PET-MAD-S 1.6 (machine-learned potential) gives NiAs-type PtSn (+1.2% shear deformation between [11$\bar{2}$0] and [1$\bar{1}$00]) an energy relative to the unstrained cell of 0.216 meV/atom and a shear stress of 0.301 GPa.
PBEsol predicts that Zn2Cd4SeTe5 (P3m1) (+3% biaxial strain in the (0001) plane) has an energy relative to the unstrained cell of 13.26 meV/atom and a mean in-plane stress, positive in tension of 2.209 GPa.
MACE-MPA-0 (machine-learned potential) predicts that cubic perovskite SrFeO$_3$ (+4.5% [001] uniaxial strain) has an energy relative to the unstrained cell of 12.32 meV/atom and a uniaxial stress, positive in tension of 6.985 GPa.
LDA gives L12 Pd$_3$Sn ((001) biaxial strain, ε = -3%) an energy relative to the unstrained cell of 23.13 meV/atom and a mean in-plane stress, positive in tension of -8.907 GPa.
PET-OMat-S (machine-learned potential) gives KTlS3 (Cmc21) (+1.12% shear strain between [001] and [010]) an energy relative to the unstrained cell of 0.072 meV/atom and a shear stress of 0.079 GPa.
r2SCAN predicts that rhombohedral LaNiO$_3$ (+2.4% [1$\bar{1}$00] uniaxial strain) has an energy relative to the unstrained cell of 2.786 meV/atom and a uniaxial stress, positive in tension of 4.251 GPa.
PBEsol gives Ga5Al2P3Sb4 (R3m) (-3% biaxial strain in the (0001) plane) an energy relative to the unstrained cell of 20.32 meV/atom and a mean in-plane stress, positive in tension of -4.562 GPa.
PBEsol predicts that monoclinic LaTe$_2$ (lanthanum telluride) (C2/m) (+1.5% [100] uniaxial strain, lateral dimensions fixed) has an energy relative to the unstrained cell of 1.471 meV/atom and a uniaxial stress, positive in tension of 0.866 GPa.